Simulation summary

r²SCAN run on Ag2CdGeS4 (Pna2_1, orthorhombic) finished: unit cell volume = 737.9 Å³, number of formula units Z = 4, volume per atom = 23.06 Å³
PET-OMat-S (machine-learned potential) run on CaCu2Sn2 (I4/mmm, tetragonal) finished: volume of the unit cell = 218.5 Å³, number of atoms in the cell = 10
SevenNet-0 (machine-learned potential) run on Nb7Rh6 (R-3m, rhombohedral) finished: unit cell volume (hexagonal axes, Z = 3) = 643.5 Å³
GGA-PBE run on TiSiO4 (F-43m, cubic) finished: unit cell volume = 502.6 Å³, number of formula units Z = 4